Within r2SCAN meta-GGA, the strontium yttrium rhodium oxide Sr₂YRhO₆ (P2₁/c) is found to have an Y 4d PDOS per atom integrated over occupied states of 1.3, a normalized first moment of the occupied Y 4d projected density of states about E_F of -3.25 eV, a Rh 4d PDOS per atom integrated over occupied states of 6.6, a normalized first moment of the occupied Rh 4d projected density of states about E_F of -4.40 eV, an O 2p PDOS per atom integrated over occupied states of 5.0 and a normalized first moment of the occupied O 2p projected density of states about E_F of -2.78 eV.
bismuth monophosphide (C2/m) was studied in r2SCAN+rVV10, where its Bi 6s PDOS per atom integrated over occupied states equals 1.9, its normalized first moment of the occupied Bi 6s projected density of states about E_F equals -10.81 eV, its Bi 6p PDOS per atom integrated over occupied states equals 3.0, its normalized first moment of the occupied Bi 6p projected density of states about E_F equals -2.76 eV, its P 3p PDOS per atom integrated over occupied states equals 3.4 and its normalized first moment of the occupied P 3p projected density of states about E_F equals -3.98 eV.
the Y-Sc-Rh compound Y₃Sc₇Rh₄ (C2/m) was studied in r2SCAN meta-GGA, where its Y 4d PDOS per atom integrated over occupied states equals 2.0, its normalized first moment of the occupied Y 4d projected density of states about E_F equals -1.80 eV, its Sc 3d PDOS per atom integrated over occupied states equals 1.8, its normalized first moment of the occupied Sc 3d projected density of states about E_F equals -1.64 eV, its Rh 4d PDOS per atom integrated over occupied states equals 8.5 and its normalized first moment of the occupied Rh 4d projected density of states about E_F equals -2.77 eV.
Within r2SCAN meta-GGA, cubic perovskite RbYbF₃ is found to have a Rb 4p PDOS per atom integrated over occupied states of 5.9, a normalized first moment of the occupied Rb 4p projected density of states about E_F of -14.63 eV, an Yb 5d PDOS per atom integrated over occupied states of 0.7, a normalized first moment of the occupied Yb 5d projected density of states about E_F of -8.61 eV, an Yb 4f PDOS per atom integrated over occupied states of 13.8 and a normalized first moment of the occupied Yb 4f projected density of states about E_F of -0.19 eV.
the silver cadmium zirconium fluoride AgCd₃Zr₃F₂₀ (P6₃/m) was studied in r2SCAN meta-GGA, where its Ag 4d PDOS per atom integrated over occupied states equals 9.3, its DOS-weighted average of E − E_VBM over occupied Ag 4d states equals -1.66 eV, its Cd 4d PDOS per atom integrated over occupied states equals 10, its DOS-weighted average of E − E_VBM over occupied Cd 4d states equals -5.23 eV, its Zr 4d PDOS per atom integrated over occupied states equals 1.5 and its DOS-weighted average of E − E_VBM over occupied Zr 4d states equals -3.87 eV.
Ca2GaRhO6 (P21/c) was studied in r2SCAN meta-GGA, where its Ga 4s PDOS per atom integrated over occupied states equals 0.5, its normalized first moment of the occupied Ga 4s projected density of states about E_F equals -6.98 eV, its Ga 4p PDOS per atom integrated over occupied states equals 0.7, its normalized first moment of the occupied Ga 4p projected density of states about E_F equals -4.74 eV, its Rh 4d PDOS per atom integrated over occupied states equals 6.7 and its normalized first moment of the occupied Rh 4d projected density of states about E_F equals -4.20 eV.
ScZr2P3 (Pnma) was studied in r2SCAN meta-GGA, where its Sc 3d PDOS per atom integrated over occupied states equals 1.9, its normalized first moment of the occupied Sc 3d projected density of states about E_F equals -3.28 eV, its Zr 4d PDOS per atom integrated over occupied states equals 3.0, its P 3p PDOS per atom integrated over occupied states equals 3.9 and its normalized first moment of the occupied P 3p projected density of states about E_F equals -3.87 eV.
Within r2SCAN meta-GGA, Ca2Ir2In3 (C2/m) is found to have an Ir 5d PDOS per atom integrated over occupied states of 8.4, a normalized first moment of the occupied Ir 5d projected density of states about E_F of -2.10 eV, an In 5s PDOS per atom integrated over occupied states of 1.2, a normalized first moment of the occupied In 5s projected density of states about E_F of -5.87 eV, an In 5p PDOS per atom integrated over occupied states of 2.3 and a normalized first moment of the occupied In 5p projected density of states about E_F of -2.97 eV.
Within r2SCAN meta-GGA, MgRhSi (Pnma) is found to have a Rh 4d PDOS per atom integrated over occupied states of 8.6, a normalized first moment of the occupied Rh 4d projected density of states about E_F of -3.25 eV, a Si 3p PDOS per atom integrated over occupied states of 3.2 and a normalized first moment of the occupied Si 3p projected density of states about E_F of -3.83 eV.
Within r2SCAN meta-GGA, the strontium silver scandium fluoride SrAgScF₆ (P-31c) is found to have an Ag 4d PDOS per atom integrated over occupied states of 10, a DOS-weighted average of E − E_VBM over occupied Ag 4d states of -0.59 eV, a Sc 3d PDOS per atom integrated over occupied states of 1.0, a DOS-weighted average of E − E_VBM over occupied Sc 3d states of -4.32 eV, a F 2p PDOS per atom integrated over occupied states of 5.7 and a DOS-weighted average of E − E_VBM over occupied F 2p states of -3.63 eV.
Within r2SCAN meta-GGA, RhPtSn2 (Pmc21) is found to have a Rh 4d PDOS per atom integrated over occupied states of 8.5, a normalized first moment of the occupied Rh 4d projected density of states about E_F of -2.56 eV, a Pt 5d PDOS per atom integrated over occupied states of 9.0, a normalized first moment of the occupied Pt 5d projected density of states about E_F of -3.69 eV, a Sn 5s PDOS per atom integrated over occupied states of 1.4 and a normalized first moment of the occupied Sn 5s projected density of states about E_F of -7.77 eV.
AgZn7Al4 (P-3m1) was studied in r2SCAN meta-GGA, where its Ag 4d PDOS per atom integrated over occupied states equals 9.9, its normalized first moment of the occupied Ag 4d projected density of states about E_F equals -5.35 eV, its Zn 3d PDOS per atom integrated over occupied states equals 10, its normalized first moment of the occupied Zn 3d projected density of states about E_F equals -7.90 eV, its Al 3p PDOS per atom integrated over occupied states equals 2.7 and its normalized first moment of the occupied Al 3p projected density of states about E_F equals -4.51 eV.
Within r2SCAN meta-GGA, La2BC2 (C2/m) is found to have a La 5d PDOS per atom integrated over occupied states of 1.9, a normalized first moment of the occupied La 5d projected density of states about E_F of -2.86 eV, a La 4f PDOS per atom integrated over occupied states of 0.2, a normalized first moment of the occupied La 4f projected density of states about E_F of -2.15 eV, a B 2p PDOS per atom integrated over occupied states of 2.3 and a C 2p PDOS per atom integrated over occupied states of 3.3.
Pd9Bi2Sb (P4/mmm) was studied in r2SCAN meta-GGA, where its Pd 4d PDOS per atom integrated over occupied states equals 9.4, its normalized first moment of the occupied Pd 4d projected density of states about E_F equals -2.98 eV, its Bi 6s PDOS per atom integrated over occupied states equals 1.7, its normalized first moment of the occupied Bi 6s projected density of states about E_F equals -11.52 eV, its Bi 6p PDOS per atom integrated over occupied states equals 3.0 and its normalized first moment of the occupied Bi 6p projected density of states about E_F equals -4.65 eV.
Hf3Pd4P3 (Pnma) was studied in r2SCAN meta-GGA, where its Hf 5d PDOS per atom integrated over occupied states equals 3.1, its normalized first moment of the occupied Hf 5d projected density of states about E_F equals -3.43 eV, its Pd 4d PDOS per atom integrated over occupied states equals 9.1, its normalized first moment of the occupied Pd 4d projected density of states about E_F equals -4.04 eV, its P 3p PDOS per atom integrated over occupied states equals 3.7 and its normalized first moment of the occupied P 3p projected density of states about E_F equals -5.14 eV.
Within r2SCAN meta-GGA, the calcium platinum gallium germanide Ca₂Pt₂GaGe₃ (Cm) is found to have a Pt 5d PDOS per atom integrated over occupied states of 9.0, a normalized first moment of the occupied Pt 5d projected density of states about E_F of -3.95 eV, a Ga 4s PDOS per atom integrated over occupied states of 1.3, a normalized first moment of the occupied Ga 4s projected density of states about E_F of -6.51 eV, a Ga 4p PDOS per atom integrated over occupied states of 2.4 and a normalized first moment of the occupied Ga 4p projected density of states about E_F of -3.40 eV.
C₄H₁₈B₁₀N₂ (C2/c) was studied in r2SCAN+rVV10, where its N 2p PDOS per atom integrated over occupied states equals 3.6 and its DOS-weighted average of E − E_VBM over occupied N 2p states equals -6.78 eV.
the Ti-V-W-Mo compound TiVWMo₃ (P2₁/m) was studied in r2SCAN meta-GGA, where its Mo 4d PDOS per atom integrated over occupied states equals 5.3 and its normalized first moment of the occupied Mo 4d projected density of states about E_F equals -2.31 eV.
Within r2SCAN meta-GGA, La2TiRh3P4 (P-4m2) is found to have a Rh 4d PDOS per atom integrated over occupied states of 8.3, a normalized first moment of the occupied Rh 4d projected density of states about E_F of -3.12 eV, a P 3p PDOS per atom integrated over occupied states of 3.6 and a normalized first moment of the occupied P 3p projected density of states about E_F of -4.18 eV.
La6InGe2 (Immm) was studied in r2SCAN meta-GGA, where its In 5p PDOS per atom integrated over occupied states equals 2.2, its normalized first moment of the occupied In 5p projected density of states about E_F equals -1.21 eV, its Ge 4s PDOS per atom integrated over occupied states equals 1.3, its normalized first moment of the occupied Ge 4s projected density of states about E_F equals -8.08 eV, its Ge 4p PDOS per atom integrated over occupied states equals 2.8 and its normalized first moment of the occupied Ge 4p projected density of states about E_F equals -2.06 eV.
Within r2SCAN meta-GGA, the Ti-Co-Sn compound Ti₂Co₂Sn (R-3m) is found to have a Ti 3d PDOS per atom integrated over occupied states of 3.0, a normalized first moment of the occupied Ti 3d projected density of states about E_F of -2.21 eV, a Co 3d PDOS per atom integrated over occupied states of 7.9, a normalized first moment of the occupied Co 3d projected density of states about E_F of -2.65 eV, a Sn 5s PDOS per atom integrated over occupied states of 1.3 and a normalized first moment of the occupied Sn 5s projected density of states about E_F of -9.10 eV.
La2CoRh (Amm2) was studied in r2SCAN meta-GGA, where its Rh 4d PDOS per atom integrated over occupied states equals 8.4 and its normalized first moment of the occupied Rh 4d projected density of states about E_F equals -2.38 eV.
the ytterbium magnesium germanide YbMgGe (Pnma) was studied in r2SCAN meta-GGA, where its Ge 4p PDOS per atom integrated over occupied states equals 3.7 and its normalized first moment of the occupied Ge 4p projected density of states about E_F equals -2.44 eV.
the lanthanum iron silicide LaFeSi₂ (Cmcm) was studied in r2SCAN meta-GGA, where its La 5d PDOS per atom integrated over occupied states equals 2.4, its normalized first moment of the occupied La 5d projected density of states about E_F equals -2.67 eV, its La 4f PDOS per atom integrated over occupied states equals 0.2, its normalized first moment of the occupied La 4f projected density of states about E_F equals -1.86 eV, its Fe 3d PDOS per atom integrated over occupied states equals 6.8 and its normalized first moment of the occupied Fe 3d projected density of states about E_F equals -2.33 eV.